Simulation summary

Rb₂Ni₉In₁₁ intermetallic (R3̄m) / r²SCAN, for its lowest face / surface energy 0.05 J/m2
YRe₄Si₂ (yttrium rhenium silicide) (P4₂/mnm) / r²SCAN, for its lowest face / surface energy 2.42 J/m2 / work function Φ 4.42 eV